First-principles data

Q: What does PBE give for α-NaS?
A: The volume of the conventional unit cell is 277.2 Å³ and the number of atoms in the cell is 12.